First-principles data

At the r2SCAN meta-GGA level, Ba$_{2}$P$_{7}$Br [P2$_{1}$/m, No. 11] shows a volume of the conventional unit cell (Z = 2) of 525.6 Å³. At the HSE06 hybrid DFT level, CsSbO2 [C2/c] shows a volume of the conventional unit cell of 396.0 Å³ and a number of atoms in the cell of 16. According to GGA-PBE, orthorhombic IrOsYB₂ [F222, No. 22] has a volume of the conventional unit cell (Z = 8) of 590.4 Å³. According to r2SCAN meta-GGA, Ti$_{2}$MnFeIr$_{2}$Al$_{2}$ [P-4m2, No. 115] has a volume of the conventional unit cell of 111.4 Å³ and a number of atoms in the cell of 8.